According to DD-RSH-CAM, a magnesium antisite on the aluminum site (Mg_{Al}) in Al2MgS4 (R-3m, rhombohedral) (remark: further charges may be stable) has a transition level above valence band (+1/0) of 0.43 eV, a transition level below conduction band (+1/0) of 3.31 eV, a transition level above valence band (0/-1) of 0.83 eV and a transition level below conduction band (0/-1) of 2.92 eV.
At the r2SCAN with HSE06 band edges level, a substitutional carbon impurity at the oxygen site (C_{O}) in SmSeO3Cl (Pnma, orthorhombic) (site 4c at 0.25 0.25 0.81) (remark: further charges may be stable; 4f levels left out) shows a transition level above valence band (+3/+2) of 0.82 eV, a transition level below conduction band (+3/+2) of 5.22 eV, a transition level above valence band (+2/+1) of 1.97 eV, a transition level below conduction band (+2/+1) of 4.07 eV, a transition level above valence band (+1/0) of 3.06 eV and a transition level below conduction band (+1/0) of 2.99 eV.
Measurements on SiC (4H, P63mc) find a defect level below the conduction band of 100 meV (for N, donor, level D2) and a defect level below the conduction band of 55 meV (for N, donor). At the r2SCAN with HSE06 band edges level, a substitutional nitrogen impurity at the carbon site (N_{C}) in 24R-SiC (site 3a at 0 0 0.11) shows a transition level above valence band (+1/0) of 2.54 eV and a transition level below conduction band (+1/0) of 0.06 eV.
According to HSE06, a substitutional ytterbium impurity at the lanthanum site (Yb_{La}) in La18.18Si18.18O63.64 glass (at.%) (mean over sites) (remark: this method failed its lab check; a learned potential made the glass; the carrier often lies away from the defect) has a transition level above valence band (+1/0) of 0.80 eV and a transition level below conduction band (+1/0) of 5.03 eV.